DFT results

Task: estimate the r²SCAN result for rhombohedral Rb$_2$U$_3$ZrO$_{12}$ in R-3m, No. 166.
Answer: r2SCAN gap without SOC 2.12 eV

Task: estimate the r2SCAN+rVV10 with HSE06 band edges result for cubic silicon(100) on top of orthorhombic antimony trisulfide (100).
Answer: valence-band offset (film minus the substrate) 0.77 eV and conduction-band offset (film minus the substrate) 0.10 eV

Task: estimate the r2SCAN+U result for PaNpVO6 in P-31c.
Answer: μ_0M_s 0.47 T

Task: estimate the r2SCAN+rVV10 result for tin(100) on top of gallium nitride (10−10) (remark: this method failed its lab check).
Answer: work of separation 1.18 J/m^2, effective work of adhesion min(W$_{sep}$, 2γ_metal) 1.18 J/m^2 and equilibrium contact angle 11 deg